DFT results

| Crystal | Symmetry | Method | Remark | Result |
|---|---|---|---|---|
| monoclinic ordered BSe0.5S0.5 | P2/m, no. 10 | r2SCAN+D4 | - | unit cell volume (8 atoms) 120.5 Å³ |
| monoclinic LuGaO3 | Cm, no. 8 | MACE-MPA-0+D3(BJ) (machine-learned potential) | doubtful: the cells may differ in a second way, such as a distortion that only some of them made, so their differences needn't come from the stated change | unit-cell volume (20 atoms) 227.6 Å³ |
| trigonal NpNaKCl6 | P-31c, no. 163 | r2SCAN+U | - | unit cell volume (Z = 2) 575.6 Å³; volume per atom 31.98 Å³ |
| rhombohedral In2DyLiCl6 | R3, no. 146 | r2SCAN | - | volume of the conventional unit cell (hexagonal axes, Z = 3) 816.9 Å³; volume per atom 27.23 Å³ |
| trigonal Zn2CdMg3S6 | P3m1, no. 156 | PET-OMat-S (machine-learned potential) | - | cell volume 271.4 Å³; number of formula units Z 1 |
| orthorhombic zinc telluride | Pmmn, no. 59 | PBEsol | - | unit cell volume 365.5 Å³; number of atoms in the cell 12 |
| Be2Cd3STe4 | R3m | HSE06 | - | cell volume (hexagonal axes) 845.9 Å³; number of atoms in the cell 30; volume per atom 28.20 Å³ |
| Ti2MoPd | P4/mmm | EAM (force field) | - | volume of the unit cell (Z = 1) 66.61 Å³ |
| rhombohedral BiSc2S | R-3m, no. 166 | r2SCAN | - | volume of the conventional unit cell (hexagonal axes) 263.3 Å³; number of atoms in the cell 12 |
| monoclinic Zr6O | C2/m, no. 12 | r2SCAN | - | unit cell volume (14 atoms) 285.6 Å³ |
| triclinic In3PAsSb | P1, no. 1 | MACE-MPA-0 (machine-learned potential) | - | unit cell volume (Z = 1) 182.3 Å³; volume per atom 30.39 Å³ |
| trigonal ordered In0.25Ga0.75N | P3m1, no. 156 | PBEsol | - | volume of the conventional unit cell (8 atoms) 98.81 Å³ |
| cubic lead fluoride | - | r2SCAN | - | unit cell volume (12 atoms) 207.6 Å³ |
| Li2BaTiO4 | I-42m | HSE06 | - | conventional cell volume (16 atoms) 212.1 Å³ |
| orthorhombic Al2Sc3B2 | Cmmm, no. 65 | r2SCAN+rVV10 | - | volume of the unit cell 210.1 Å³; number of formula units Z 2; volume per atom 15.01 Å³ |
| ZrTaAl | Imma | PET-OMAD-S (machine-learned potential) | - | unit cell volume (Z = 4) 224.8 Å³ |
| tetragonal InCsCl3 | I4/m, no. 87 | rVV10 | - | unit cell volume (100 atoms) 3184 Å³; volume per atom 31.84 Å³ |
| tetragonal Cu4PtPd4Co4 | I4/m, no. 87 | PBEsol | - | volume of the unit cell (Z = 2) 325.5 Å³; volume per atom 12.52 Å³ |
| tetragonal PtCo3 | I4/mmm, no. 139 | MEAM (force field) | - | unit cell volume (Z = 4) 200.7 Å³ |
| hexagonal AgKO | P63/mmc, no. 194 | PBEsol | - | volume of the unit cell (6 atoms) 110.9 Å³ |
| tetragonal lithium nitride hydride | I41/a, no. 88 | r2SCAN+rVV10 | - | volume of the conventional unit cell 228.2 Å³; number of atoms in the cell 24 |
| triclinic AsNF8 | P1, no. 1 | r2SCAN+D4 | - | unit cell volume (10 atoms) 141.8 Å³; volume per atom 14.18 Å³ |
| YAuAgIn | Imm2 | SOGGA | - | cell volume V 160.4 Å³; number of atoms in the cell 8 |
| orthorhombic BiLi4K2As | Pmm2, no. 25 | rVV10 | - | cell volume V 210.5 Å³; number of formula units Z 1; volume per atom 26.32 Å³ |